DFT results

formula  symmetry  functional  density [g/cc]  energy relative to competing phases [meV per atom]  crystal binding energy relative to isolated atoms [eV per atom]
tetragonal Cs₃PtO₄  #139  r2SCAN+rVV10  6.13  -65  3.75